Calculated properties

According to r2SCAN+rVV10, ThSb3N in P21/m, no. 11 has a cell volume V of 777.6 Å³ and a number of atoms in the cell of 30.